DFT results

r²SCAN gives MoY2Ba3O9 (P-3m1, #164) (remark: has imaginary modes) a minimum phonon frequency (negative if imaginary) of -118 cm-1 and a high-frequency edge of the phonon DOS of 807 cm-1.

r2SCAN+rVV10 gives PdBa2AsH (P2_1/m, #11) a shortest Pd–H bond length of 1.72 Å, a shortest Ba–H bond length of 2.69 Å and a shortest Pd–As bond length of 2.70 Å.

r²SCAN gives Ca2SrSbN (P4/mmm, #123) (remark: without LO-TO splitting) a maximum zone-center phonon frequency (no LO-TO splitting) of 324 cm-1.

PET-OMAD-S (machine-learned potential) predicts that W3Si5Ge (C2, #5) has a volume of 14 A^3/atom.